## tetragonal Ge4 Ta3 V4 W1 (space group I4mm, No. 107)
PBEsol results
near-Fermi-level density of states (DOS, window half-width ≈ 0.4 eV): 0.624 states/eV per atom
highest zone-center phonon frequency of the computed cell: 327.4 cm-1

## trigonal Ir1 Si1 Ti1 (space group P31m, No. 157)
LDA results
near-Fermi-level density of states (DOS, window half-width ≈ 0.4 eV): 0.676 states/eV per atom

## monoclinic Mg1 N4 Nb2 Sc1 (space group P2/m, No. 10), O dopant on a N site (O_N) (next to 2 Mg, 3 Nb and 1 Sc), 1 in 16
AM05 results
remark: doubtful: the cells may differ in a second way, such as a distortion that only some of them made, so their differences needn't come from the stated change
near-Fermi-level density of states (DOS, window half-width ≈ 0.4 eV): 0.226 states/eV per atom

## orthorhombic Cu3 Ge1 S4 (space group Pmn21, No. 31), on the lattice of Ag3GeS4
PBEsol results
near-Fermi-level density of states (DOS, window half-width ≈ 0.4 eV): 0.671 states/eV per atom